Simulation summary

Crystal & System & Method & Result \\
\hline
interface of In$_{0.6875}$Al$_{0.3125}$P with Zn$_{0.75}$Mg$_{0.25}$S$_{0.25}$Se$_{0.75}$, (110) orientation, at the in-plane lattice constant of Ge & - & HSE06 with spin–orbit coupling & VBO (In$_{0.6875}$Al$_{0.3125}$P − Zn$_{0.75}$Mg$_{0.25}$S$_{0.25}$Se$_{0.75}$) 0.798 eV; calculated band gap E$_{g}$ of In$_{0.6875}$Al$_{0.3125}$P 2.00 eV; calculated band gap E$_{g}$ of Zn$_{0.75}$Mg$_{0.25}$S$_{0.25}$Se$_{0.75}$ 2.71 eV \\
monoclinic ZrO$_{2}$ & Al-for-Zr substitution, in the growth limit that most favours this defect & r2SCAN with HSE06 band edges & charge-state +1 formation energy (E$_{F}$ at the VB maximum) 1.58 eV; charge-state 0 formation energy (E$_{F}$ at the VB maximum) 2.90 eV; charge-state -1 formation energy (E$_{F}$ at the VB maximum) 3.86 eV \\